Au1 Cu1 P1 (P4/nmm) / DFT-PBE / volume of the unit cell: 98.66 Å³ / number of formula units Z: 2
Cd3HgTe4 (P-43m) / r2SCAN+D3(BJ) / cell volume V (8 atoms): 277.3 Å³ / volume per atom: 34.66 Å³
BiSe2 (R-3m) / HSE06+D3(BJ) / cell volume (hexagonal axes, 18 atoms): 460.7 Å³ / volume per atom: 25.59 Å³
In3AlTe6 (Cm) / r2SCAN+D3(BJ) / unit cell volume: 653.8 Å³ / number of formula units Z: 2
Au2 Ca3 P2 Sr1 (Cm) / DFT-HSE06 / conventional cell volume: 460.1 Å³ / number of formula units Z: 2
Y2AgGe (Amm2) / SCAN / volume of the unit cell: 190.5 Å³ / number of atoms in the cell: 8
Cr2Mn3Al (P4/mmm) / DFT (LDA) / cell volume V (6 atoms): 64.85 Å³
InMo3Se3 (P63/m) / r2SCAN+rVV10 / unit cell volume (Z = 2): 307.0 Å³ / volume per atom: 21.93 Å³
C8 Hf1 Si7 (P3m1) / GFN1-xTB (tight binding) / unit cell volume (Z = 1): 190.5 Å³
stannite Zn2CuInS4 (I-42m) / DFT-PBEsol / cell volume (16 atoms): 320.0 Å³
Hf1 Te5 (Cmcm) / DFT-r2SCAN / unit-cell volume (24 atoms): 848.4 Å³
Ca1 Ga4 Zn1 (Cmcm) / DFT-r2SCAN / volume of the conventional unit cell: 452.4 Å³ / number of formula units Z: 4
Ba1 Ga1 Li1 O3 (Cmcm) / DFT-r2SCAN / volume of the unit cell: 302.9 Å³ / number of formula units Z: 4
C2 Ge1 Si3 (I-4m2) / SevenNet-l3i5 (machine-learned potential) (remark: doubtful: it relaxed to a cell whose proportions differ from the given one's by over 8%) / unit cell volume: 162.8 Å³ / number of formula units Z: 2
Ag3 Mn1 Sn4 (P-3m1) / DFT-r2SCAN / volume of the unit cell (Z = 1): 180.7 Å³
Co2 In3 La9 (P-3m1) / DFT-r2SCAN / conventional cell volume: 437.2 Å³ / number of atoms in the cell: 14
Ga3 Li1 Sc2 (P3m1) / r2SCAN+SOC / unit cell volume: 106.8 Å³ / number of formula units Z: 1 / volume per atom: 17.79 Å³
Sb1 Sc5 Te5 (C2/m) / rev-vdW-DF2 / volume of the unit cell: 589.8 Å³ / number of atoms in the cell: 22
SNF3 (Pnma) / SevenNet-0+D3(BJ) (machine-learned potential) / volume of the unit cell: 300.2 Å³ / number of formula units Z: 4
Bi2 I1 La1 O4 (P4/mmm) / DFT-HSE06 / cell volume V: 156.1 Å³ / number of formula units Z: 1 / volume per atom: 19.51 Å³
Ga1 In2 N6 Sc3 (Cm) / DFT-PBE / unit cell volume (24 atoms): 350.6 Å³
Bi1 O2 (C2/c) / DFT-r2SCAN / unit cell volume: 343.9 Å³ / number of atoms in the cell: 24 / volume per atom: 14.33 Å³
C1 Hf1 N3 Si3 (P4mm) / SevenNet-0 (machine-learned potential) / unit cell volume (8 atoms): 76.32 Å³ / volume per atom: 9.540 Å³
Mg7 Pb1 S8 (F-43m) / DFT-HSE06 / cell volume V: 1549 Å³ / number of atoms in the cell: 64